Calculated properties

monoclinic C9H6BrNO (P2_1/c) by r2SCAN+rVV10 -> computed band gap 3.24 eV
tetragonal LuCu4Al8 (I4/mmm) by r2SCAN -> ρλ along the worst axis 17.8 ×10⁻¹⁶ Ω m²